DFT results

| compound | space group | system | method | remark | result |
|---|---|---|---|---|---|
| NpY₃Tl₄Se₈ | R3̄m | - | r2SCAN+rVV10 | - | magnetisation μ0M 0.10 T |
| SnNiHf₄(101) slab | P4/mcc | t_film = 4.2 Å | DFT (r2SCAN) | - | mean NN distance 2.646 angstrom; height difference between the highest and lowest nuclei in the film 3.432 angstrom; minimum interatomic distance 2.371 angstrom |
| Ba₂NO₆H₃(202̄1) slab | P6̄2m | half a plane of OH termination above O | DFT (r2SCAN) | - | surface formation energy 0.58 J/m2 |
| Li2Ca5(CO3)6·2H2O | Pc | - | HSE06+D3 | - | computed energy band gap 6.68 eV |
| Zn₂O₂F₄ | Cm | - | r2SCAN+rVV10 | - | average Bader volume of Zn 8.8 Å^3; average Bader volume of O 15.0 Å^3; average Bader volume of F 13.3 Å^3 |
| Au(100)/Ga₂Te₅(121) interface | - | - | r2SCAN+rVV10 | this method failed a lab check: work of separation | work of separation W_sep 1.21 J/m2 |
| PtNiPd₂Si₂ | Pmm2 | (3,3) superlattice | N12 | - | average volume per atom 13.6 Å3/atom |
| (NH₄)₂Nd₂(CO₃)(C₂O₄)₃·2H₂O | P1̄ | - | r2SCAN+rVV10 shifted to the HSE06 gap | - | refractive index n (λ → ∞) 1.63; ε∞ 2.67; refractive index at 589 nm 1.65; long-wavelength Δn 0.082; optical birefringence at 589 nm 0.088; Abbe number 53 |